Computed values

At the HSE06 level, CuHg2AlTe4 [No. 121] shows a decomposition energy (negative if stable) of 10 meV atom⁻¹.